Calculated properties

* Ti5Rh6Ge (space group P2/m, #10): r2SCAN volume of the unit cell (Z = 1) 174.1 Å³